DFT results

r²SCAN gives NaAgPb2 [#63] a cell volume of 434.9 Å³ and a number of formula units Z of 4.

rev-vdW-DF2 predicts that Ba2Pb [#136] has a cell volume of 346.5 Å³ and a number of formula units Z of 2.

r²SCAN+SOC gives SrMgGa4 [P6/mmm] a cell volume (6 atoms) of 128.0 Å³.

SevenNet-0 (machine-learned potential) predicts that Sc3Ti2N3O4 [#119] has a cell volume (Z = 2) of 275.0 Å³ and a volume per atom of 11.46 Å³.

GGA-PBEsol predicts that Li2HgTe2 [I4/mmm] has a cell volume (Z = 2) of 292.8 Å³.

TM gives NbAsP [#2] a cell volume (6 atoms) of 100.9 Å³.

GGA-PBEsol predicts that Sr2Zn2Sb2O [#194] has a cell volume (14 atoms) of 328.8 Å³.

r²SCAN gives Co(IO3)2 [#4] a cell volume (Z = 2) of 265.0 Å³ and a volume per atom of 14.72 Å³.

LDA predicts that Ti2NbGeSi5 [#5] has a cell volume (Z = 2) of 254.1 Å³.

MEAM (force field) gives PtCu [P4/mmm] a cell volume (Z = 1) of 27.01 Å³.

r²SCAN predicts that ErAgSe2 [P212121] has a cell volume (16 atoms) of 389.4 Å³.

r²SCAN predicts that Cs2TiClBr5 [I4mm] has a cell volume (Z = 2) of 622.4 Å³.

r²SCAN+U gives Co2As2O5 [#2] a cell volume of 484.9 Å³, a number of atoms in the cell of 36 and a volume per atom of 13.47 Å³.

GGA-PBE predicts that MnS [#166] has a cell volume (hexagonal axes) of 101.3 Å³ and a number of atoms in the cell of 6.

GGA-PBE predicts that CuScS2 [#156] has a cell volume of 73.40 Å³ and a number of atoms in the cell of 4.

r²SCAN gives K8GdBi [#129] a cell volume (20 atoms) of 1319 Å³.

HSEsol gives Mg3Sc3Zn2Al [P-62m] a cell volume of 178.4 Å³ and a number of atoms in the cell of 9.

r²SCAN predicts that C15 YFe2 has a cell volume of 398.2 Å³, a number of atoms in the cell of 24 and a volume per atom of 16.59 Å³.

r²SCAN gives BaCa2 [Fd-3m] a cell volume (24 atoms) of 1281 Å³.

r²SCANh gives BaLu2O4 [Fd-3m] a cell volume of 935.8 Å³ and a number of atoms in the cell of 56.

LDA gives Ca2HgF6 [#71] a cell volume of 234.6 Å³, a number of atoms in the cell of 18 and a volume per atom of 13.03 Å³.

SG4 predicts that Y3LuGa3B [#8] has a cell volume (16 atoms) of 337.1 Å³.

r²SCAN predicts that YMn2Al5 [I4/mmm] has a cell volume (16 atoms) of 265.6 Å³.

r²SCAN gives Sc2NiZn16 [R3m] a cell volume (hexagonal axes) of 835.6 Å³ and a number of atoms in the cell of 57.

r²SCAN+rVV10 gives Hg2CdSe2S [#36] a cell volume of 662.9 Å³ and a number of formula units Z of 4.

r²SCAN gives NiPt9Al2 [#123] a cell volume of 175.2 Å³, a number of formula units Z of 1 and a volume per atom of 14.60 Å³.

r²SCAN+U predicts that Li3NiFeSc3O8 [#5] has a cell volume (Z = 2) of 316.2 Å³.

GGA-PBEsol predicts that Ti2Rh5Ni2Al5 [#99] has a cell volume of 184.2 Å³ and a number of atoms in the cell of 14.

r²SCAN gives K2Al2Se3S [#6] a cell volume of 253.7 Å³ and a number of formula units Z of 1.

r²SCAN+rVV10 gives W2MoSiC4 [P3m1] a cell volume of 96.44 Å³ and a number of formula units Z of 1.

r²SCAN gives Na3P [#191] a cell volume of 121.6 Å³, a number of atoms in the cell of 4 and a volume per atom of 30.40 Å³.

PET-OMAD-S+D3(BJ) (machine-learned potential) gives InGaSeTe [#156] a cell volume of 219.6 Å³ and a number of atoms in the cell of 8.